Simulation summary

According to DFT (PBEsol), Fe4Mo in No. 87 has a magnetic moment per formula unit of 8.17 μB.
At the hybrid DFT (HSE06) level, SnAl2S4 in No. 15 shows a M_tot per f.u. of 0.00 μ_B.